Simulation summary

According to HSE06 + spin-orbit coupling, the In0.125Ga0.875N/Al0.125Ga0.875N interface, strained to GaN (0001) has an electron barrier from the first layer into the second of 0.479 eV, a calculated first layer's gap of 2.746 eV and a calculated second layer's gap of 3.466 eV.

According to HSE06 + spin-orbit coupling, the GaAs0.5625P0.4375/AlAs interface, strained to GaAs (001) has an electron barrier from the first layer into the second of -0.158 eV, a hole barrier from the first layer into the second of 0.457 eV, a calculated first layer's gap of 1.672 eV and a calculated second layer's gap of 1.971 eV.

At the HSE06 + spin-orbit coupling level, the GaAs/In0.125Ga0.875As0.4375P0.5625 interface, strained to GaAs (001) shows an electron barrier from the first layer into the second of 0.176 eV, a hole barrier from the first layer into the second of 0.189 eV, a calculated first layer's gap of 1.304 eV and a calculated second layer's gap of 1.669 eV.

According to HSE06 + spin-orbit coupling, InAs0.875P0.125/InAs0.3125P0.6875 on InAs0.375P0.625(001) has an electron barrier from the first layer into the second of 0.260 eV, a hole barrier from the first layer into the second of 0.293 eV, a calculated first layer's gap of 0.438 eV and a calculated second layer's gap of 0.991 eV.

According to HSE06 + spin-orbit coupling, the Ge/Al0.5625Ga0.4375As0.875Sb0.125 interface, strained to GaAs (110) (remark: this method failed a lab check: barrier for electrons) has an electron barrier from the first layer into the second of 0.206 eV.

At the HSE06 + spin-orbit coupling level, InAs/Al0.625Ga0.375Sb on InAs(001) shows an electron barrier from the first layer into the second of 1.37 eV, a hole barrier from the first layer into the second of -0.388 eV, a calculated first layer's gap of 0.300 eV and a calculated second layer's gap of 1.28 eV.

At the HSE06 + spin-orbit coupling level, Al0.875Ga0.125As0.5Sb0.5/GaAs0.5625Sb0.4375 on InP(001) shows an electron barrier from the first layer into the second of -0.489 eV, a hole barrier from the first layer into the second of -0.379 eV, a calculated first layer's gap of 1.558 eV and a calculated second layer's gap of 0.690 eV.

According to a dielectric-dependent hybrid + spin-orbit coupling, the LaScO3/KTaO3 interface, strained to La0.5Bi0.5ScO3 (001) (remark: this method failed a lab check: barrier for electrons) has an electron barrier from the first layer into the second of -2.484 eV.

At the HSE06 + spin-orbit coupling level, the Al0.625Ga0.375N/Al0.875Ga0.125N interface, strained to AlN (0001) shows an electron barrier from the first layer into the second of 0.390 eV, a calculated first layer's gap of 4.692 eV and a calculated second layer's gap of 5.327 eV.

At the HSE06 + spin-orbit coupling level, the In0.3125Ga0.6875As0.1875Sb0.8125/In0.125Al0.875As0.1875Sb0.8125 interface, strained to GaSb (001) shows an electron barrier from the first layer into the second of 0.763 eV, a hole barrier from the first layer into the second of 0.430 eV, a calculated first layer's gap of 0.292 eV and a calculated second layer's gap of 1.49 eV.

At the a dielectric-dependent hybrid + spin-orbit coupling level, the La0.5Bi0.5ScO3/K0.5Na0.5NbO3 interface, strained to La0.5Y0.5Al0.25Lu0.75O3 (001) (remark: this method failed a lab check: barrier for electrons) shows an electron barrier from the first layer into the second of -1.663 eV.

At the HSE06 + spin-orbit coupling level, Al0.4375Ga0.5625N/Al0.75Ga0.25N on AlN(0001) shows an electron barrier from the first layer into the second of 0.428 eV, a calculated first layer's gap of 4.26 eV and a calculated second layer's gap of 5.04 eV.

According to HSE06 + spin-orbit coupling, In0.8125Ga0.1875As/GaAs0.5Sb0.5 on GaAs0.5Sb0.5(001) has an electron barrier from the first layer into the second of 0.596 eV, a hole barrier from the first layer into the second of -0.268 eV, a calculated first layer's gap of 0.426 eV and a calculated second layer's gap of 0.754 eV.

At the HSE06 + spin-orbit coupling level, GaP/In0.125Al0.5625Ga0.3125P on GaP(001) shows an electron barrier from the first layer into the second of -0.354 eV, a hole barrier from the first layer into the second of 0.247 eV, a calculated first layer's gap of 2.218 eV and a calculated second layer's gap of 2.111 eV.

According to HSE06 + spin-orbit coupling, the In0.5Ga0.5P/GaAs interface, strained to GaAs (001) has an electron barrier from the first layer into the second of -0.175 eV, a hole barrier from the first layer into the second of -0.460 eV, a calculated first layer's gap of 1.940 eV and a calculated second layer's gap of 1.304 eV. Measurements on the interface of GaAs with Ga0.5In0.5P find a conduction band offset of 80 meV (Ga0.5In0.5P's edge is the higher, composition x about 0.5, photoluminescence) and a valence band offset of 0.3 eV (GaAs's edge is the higher, lattice-matched).

According to a dielectric-dependent hybrid + spin-orbit coupling, the SrSnO3/SrZrO3 interface, strained to LaScO3 (001) (remark: this method failed a lab check: barrier for electrons) has an electron barrier from the first layer into the second of 1.754 eV.